Calculated properties

Compound  Symmetry  Method  Remark  Net magnetic moment [μB per formula unit]
V2IrB2  Cmmm  r²SCAN  -  0.00
orthorhombic SrIF  Pnma  HSEsol  -  0.00
monoclinic RbCs2SbO3  P2_1  r²SCAN  -  0.00
AgO  P42/mmc  r²SCAN  -  0.00
orthorhombic FeLa2Ge4  Amm2  HSE  other calculations of this phase find no net moment  2.89
CsPaTe3  Pm-3m  r2SCAN+rVV10  -  0.00
trigonal ReMo2TiS8  P3m1  GGA-PBEsol  -  0.31
hexagonal VP  P-6m2  r2SCAN+rVV10  -  0.00
rhombohedral Cd4MgCeSr3LiAs7  R3m  r²SCAN  the magnetic order is undecided  0.07
triclinic CoPt2CrO4  P-1  DFT-LDA  -  0.00
cubic La3Se4  I-43d  PBE+D3  -  0.00
cubic MnTl2Cl6  Fm-3m  GGA-PBE  -  0.00
CsBH4  P4/nmm  r2SCAN+rVV10  -  0.00
A15 AuTi3  -  vdW-DF3-opt2  -  0.00
tetragonal Al8Fe4Th  I4/mmm  AM05  other calculations of this phase find no net moment  5.04
orthorhombic CuNa2P  Cmcm  r²SCAN  -  0.00
rhombohedral GaInAsP  R3m  r²SCAN  -  0.00
trigonal CoSb2Te5  P-3  r2SCAN+rVV10  -  0.00
La2Ni3IrSn4  P4mm  r²SCAN  -  0.00
tetragonal Fe5SiB2  I4/mcm  revTPSS  -  8.94
ScCr2O3Cl3  P21/m  r2SCAN+rVV10  the magnetic order is undecided  6.00
Al4GeSb2Te  I-42m  r2SCAN+rVV10  -  0.00
tetragonal AlTcSc2  P4/mmm  r²SCAN  -  0.00
tetragonal Sc2TmO4I  P4/mmm  GGA-PBEsol  another spin order may be lower  2.0
monoclinic FeCd2Na3O6  C2/m  r2SCAN+U  -  0.00
triclinic Al4Ge9SiO26  P-1  r2SCAN+rVV10  -  0.00
Sc4Mg3Zn  P4/mmm  GGA-PBEsol  -  0.00
tetragonal InZr8  I4/mmm  r2SCAN+rVV10  -  0.00
monoclinic Pt8IrCo3  C2/m  GGA-PBEsol  another spin order may be lower  8.54
monoclinic Pb3GeO5  P2_1  HSE  -  0.00
monoclinic MoOCl2  C2/m  r2SCAN+D3  in its own antiferromagnetic order  0.00
orthorhombic Sn3Co6NbZr2  Immm  r2SCAN+rVV10  another spin order may be lower  7.00